Calculated properties

crystal & symmetry & system & theory & result \\
\hline
Bi2 Cl1 Gd1 O4 & P4/mmm & (001) surface plane, terminated by a half layer of Cl over Bi, from the bulk band edges & DFT (r2SCAN) & surface ionization energy 6.97 eV \\
Au1 Si1 & C2/m & - & DFT (r2SCAN) & absorption of a small sphere in water (400 to 700 nm) 7.8 μm²/μm³; absorption of a small sphere in water (700 to 1350 nm) 4.5 μm²/μm³ \\
Ge2 La5 P2 & Cmce & - & r2SCAN+rVV10 & absorption of a small sphere in water (400 to 700 nm) 14 μm²/μm³; absorption of a small sphere in water (700 to 1350 nm) 7.9 μm²/μm³ \\
Cs6Au3BrCl2 & C2/m & - & r2SCAN+rVV10 & energy above hull 78 meV/atom; cohesive energy 2.89 eV/atom; density 4.79 g/cm³; formation energy with spin-orbit coupling -1.173 eV/atom \\